Simulation summary

Ca3MgZn3 (C2/m) by DFT-r2SCAN => reflectance (450 nm) 70 %, reflectance (550 nm) 76 %, reflectance (633 nm) 78 %, reflectance (650 nm) 78 %
FeCo2Ni5 (Cmmm) by DFT (LDA) => density of states within about 0.4 eV of the Fermi level 1.269 states/eV per atom, spin polarisation near the Fermi level -60.27 %, largest spin moment on one atom 2.648 μB